r2SCAN gives BaBi2Ga2O7 in No. 5 (remark: signs depend on the cell's orientation) an ionic contribution to the Pockels coefficient r22 of 2.26 pm/V, an ionic contribution to the Pockels coefficient r41 of 1.21 pm/V, an ionic contribution to the Pockels coefficient r43 of 1.01 pm/V, an ionic contribution to the Pockels coefficient r52 of 1.04 pm/V, an ionic contribution to the Pockels coefficient r32 of 0.57 pm/V and an ionic contribution to the Pockels coefficient r12 of 0.25 pm/V. r2SCAN gives ordered CuBSe0.5S1.5 in No. 5 (remark: signs depend on the cell's orientation) an ionic contribution to the Pockels coefficient r12 of -0.38 pm/V, an ionic contribution to the Pockels coefficient r52 of 0.16 pm/V, an ionic contribution to the Pockels coefficient r32 of 0.13 pm/V, an ionic contribution to the Pockels coefficient r63 of 0.11 pm/V, an ionic contribution to the Pockels coefficient r61 of -0.11 pm/V and an ionic contribution to the Pockels coefficient r43 of -0.16 pm/V. r2SCAN and r2SCAN+rVV10 predicts that BaGa2GeSe6 in P1 (remark: signs depend on the cell's orientation) has an ionic contribution to the Pockels coefficient r11 of -0.39 pm/V, an ionic contribution to the Pockels coefficient r22 of -1.15 pm/V, an ionic contribution to the Pockels coefficient r12 of -0.88 pm/V, an ionic contribution to the Pockels coefficient r61 of -0.60 pm/V, an ionic contribution to the Pockels coefficient r43 of 0.15 pm/V and an ionic contribution to the Pockels coefficient r33 of -1.28 pm/V. r2SCAN and r2SCAN+rVV10 gives SrCaZnAs2 in Cmc21 (remark: signs depend on the cell's orientation) an ionic contribution to the Pockels coefficient r23 of -0.33 pm/V, an ionic contribution to the Pockels coefficient r13 of -0.56 pm/V, an ionic contribution to the Pockels coefficient r33 of 1.15 pm/V, an ionic contribution to the Pockels coefficient r42 of 0.17 pm/V and an ionic contribution to the Pockels coefficient r51 of -0.04 pm/V.